DFT results

At the DFT-r2SCAN level, tetragonal VRuIrZn intermetallic (P4/nmm) shows a magnetic moment of 0.00 μB per formula unit.
According to DFT-r2SCAN, N-phase NaNbO3 has a magnetic moment of 0.00 μB per formula unit.
According to LAK, orthorhombic Mn2AlBi intermetallic (Pmn2_1) (remark: another spin order may be lower) has a magnetic moment of 7.17 μB per formula unit.
At the DFT-HSE06 level, RbPtIn3Pb (Pmm2) shows a magnetic moment of 0.00 μB per formula unit.
At the PBE+U level, orthorhombic sodium calcium cobalt fluoride NaCaCo2F7 (Imma) shows a magnetic moment of 0.00 μB per formula unit.
According to r2SCAN+rVV10, rhombohedral lithium rhodium silicide Li3RhSi (R-3m) has a magnetic moment of 0.00 μB per formula unit.
According to PBE+U, tetragonal rubidium potassium manganese fluoride Rb3KMn2F12 (P-4m2) (remark: another spin order may be lower) has a magnetic moment of 5.99 μB per formula unit.
According to r2SCANh, Tl2Cu2SnTe4 (Fmm2) has a magnetic moment of 0.00 μB per formula unit.